{"compound": "RbLi3S2", "space_group": "C2/m, no. 12", "system": "+2.25% biaxial strain in the (100) plane", "method": "LDA", "volume per atom [A^3/atom]": 19.7}